{"formula": "Zn2Ge3O8", "sg": "C2/m", "xc": "r²SCAN", "percent change of axes for 1 percent of volume (a)": 0.47, "percent change of axes for 1 percent of volume (b)": 0.27, "percent change of axes for 1 percent of volume (c)": 0.25}
{"formula": "chalcopyrite MgGeP2", "xc": "r²SCAN", "percent change of axes for 1 percent of volume (a)": 0.27, "percent change of axes for 1 percent of volume (c)": 0.45}
{"formula": "trigonal Hf2NbC3", "sg": "#164", "xc": "r²SCAN", "percent change of axes for 1 percent of volume (a)": 0.33, "percent change of axes for 1 percent of volume (c)": 0.33}
{"formula": "CsLi2(NH2)3", "sg": "Cmcm", "xc": "r²SCAN+rVV10", "percent change of axes for 1 percent of volume (a)": 0.34, "percent change of axes for 1 percent of volume (b)": 0.41, "percent change of axes for 1 percent of volume (c)": 0.25}
{"formula": "CdZn3Se4", "sg": "P-4m2", "xc": "r²SCAN+rVV10", "percent change of axes for 1 percent of volume (a)": 0.35, "percent change of axes for 1 percent of volume (c)": 0.30}
{"formula": "paratellurite (TeO2)", "xc": "r²SCAN", "percent change of axes for 1 percent of volume (a)": 0.34, "percent change of axes for 1 percent of volume (c)": 0.31}
{"formula": "monoclinic RuSi", "sg": "#12", "xc": "r²SCAN", "percent change of axes for 1 percent of volume (a)": 0.20, "percent change of axes for 1 percent of volume (b)": 0.42, "percent change of axes for 1 percent of volume (c)": 0.35}
{"formula": "orthorhombic Ag2CdSnTe2Se2", "sg": "#42", "xc": "r²SCAN+rVV10", "percent change of axes for 1 percent of volume (a)": 0.36, "percent change of axes for 1 percent of volume (b)": 0.29, "percent change of axes for 1 percent of volume (c)": 0.35}
{"formula": "rhombohedral Sr3NiPtO6", "sg": "#167", "xc": "r²SCAN+U", "percent change of axes for 1 percent of volume (a)": 0.36, "percent change of axes for 1 percent of volume (c)": 0.28}
{"formula": "mikasaite (Fe2(SO4)3)", "xc": "r²SCAN+U", "percent change of axes for 1 percent of volume (a)": 0.38, "percent change of axes for 1 percent of volume (c)": 0.23}
{"formula": "trigonal SrBiSbO6", "sg": "#163", "xc": "r²SCAN", "percent change of axes for 1 percent of volume (a)": 0.15, "percent change of axes for 1 percent of volume (c)": 0.71}
{"formula": "orthorhombic Sr5Al2F16", "sg": "#68", "xc": "r²SCAN", "percent change of axes for 1 percent of volume (a)": 0.41, "percent change of axes for 1 percent of volume (b)": 0.20, "percent change of axes for 1 percent of volume (c)": 0.39}
{"formula": "Au3F8", "sg": "P21/c", "xc": "r²SCAN+rVV10", "percent change of axes for 1 percent of volume (a)": 0.48, "percent change of axes for 1 percent of volume (b)": 0.10, "percent change of axes for 1 percent of volume (c)": 0.38}
{"formula": "1T-HfTe2", "sg": "P-3m1", "xc": "r²SCAN+rVV10", "percent change of axes for 1 percent of volume (a)": 0.20, "percent change of axes for 1 percent of volume (c)": 0.60}
{"formula": "rhombohedral Ba3Gd4O9", "sg": "#155", "xc": "r²SCAN", "percent change of axes for 1 percent of volume (a)": 0.32, "percent change of axes for 1 percent of volume (c)": 0.35}
{"formula": "trigonal Bi4GeTe7", "sg": "#164", "xc": "r²SCAN+rVV10", "percent change of axes for 1 percent of volume (a)": 0.18, "percent change of axes for 1 percent of volume (c)": 0.64}